First-principles data

Task: estimate the r2SCAN result for YPd3Ge2 in P63/mmc.
Answer: ε′(633 nm) -7.3 and imaginary part of the dielectric constant at a wavelength of 633 nm 11

Task: estimate the r2SCAN result for Pd8Zn2In in Immm.
Answer: ε′(633 nm) -5.6 and imaginary part of the dielectric constant at a wavelength of 633 nm 21

Q: What does r2SCAN give for Mg4NiPt5 in P4/mmm?
A: The ε′(633 nm) is -9.3 and the imaginary part of the dielectric constant at a wavelength of 633 nm is 19.

Q: What does r2SCAN give for MgPtAgZn in F-43m?
A: The ε′(633 nm) is -15 and the imaginary part of the dielectric constant at a wavelength of 633 nm is 3.7.

Q: What does r2SCAN give for ScCoRu2C in P4/mmm?
A: The ε′(633 nm) is 12 and the imaginary part of the dielectric constant at a wavelength of 633 nm is 23.

Q: What does r2SCAN give for hexagonal Nb5Ge3?
A: The ε′(633 nm) is 1.5 and the imaginary part of the dielectric constant at a wavelength of 633 nm is 27.

Task: estimate the r2SCAN result for Y2PdAu3Ga4 in P-4m2.
Answer: ε′(633 nm) -6.6 and imaginary part of the dielectric constant at a wavelength of 633 nm 15

Q: What does r2SCAN give for Hf2GeSb3 in P-4m2?
A: The ε′(633 nm) is 14 and the imaginary part of the dielectric constant at a wavelength of 633 nm is 23.

Task: estimate the r2SCAN+rVV10 result for La4GePSe2 in P2/m.
Answer: ε′(633 nm) 5.2 and imaginary part of the dielectric constant at a wavelength of 633 nm 5.8

Q: What does r2SCAN give for Sc4Ru2CuAl in R-3m?
A: The ε′(633 nm) is 5.6 and the imaginary part of the dielectric constant at a wavelength of 633 nm is 12.

Q: What does r2SCAN give for Cu6Zn2Al in C2/m?
A: The ε′(633 nm) is -13 and the imaginary part of the dielectric constant at a wavelength of 633 nm is 6.0.

Task: estimate the r2SCAN result for TbNi4Au in F-43m.
Answer: ε′(633 nm) -9.6 and imaginary part of the dielectric constant at a wavelength of 633 nm 26

Q: What does r2SCAN give for Y4Pd12In in Im-3m?
A: The ε′(633 nm) is 2.0 and the imaginary part of the dielectric constant at a wavelength of 633 nm is 28.

Task: estimate the r2SCAN result for TaAgAu4 in P4/mmm.
Answer: ε′(633 nm) -15 and imaginary part of the dielectric constant at a wavelength of 633 nm 14

Task: estimate the r2SCAN+rVV10 result for CuSbSe3 in Cmc2_1.
Answer: ε′(633 nm) 1.3 and imaginary part of the dielectric constant at a wavelength of 633 nm 7.9

Task: estimate the r2SCAN result for Ba6Mg5Zn in Cmmm.
Answer: ε′(633 nm) -1.7 and imaginary part of the dielectric constant at a wavelength of 633 nm 14